First-principles data

hexagonal Ba$_3$SbBO$_3$ in P6$_3$/mmc; r2SCAN+rVV10; average Bader charge of Ba 1.45 e; average Bader charge of Sb -1.93 e; average Bader charge of B 2.39 e; average Bader charge of O -1.61 e
ScHfNiRh in F-43m; r2SCAN; average Bader charge of Sc 1.56 e; average Bader charge of Hf 1.51 e; average Bader charge of Ni -1.17 e; average Bader charge of Rh -1.90 e
monoclinic V$_2$MnTe$_4$ in C2/m; r2SCAN; average Bader charge of Mn 1.00 e; average Bader charge of V 1.13 e; average Bader charge of Te -0.82 e
rhombohedral Co$_8$FeY$_3$ in R$\bar{3}$m; r2SCAN; average Bader charge of Y 1.54 e; average Bader charge of Fe -0.44 e; average Bader charge of Co -0.52 e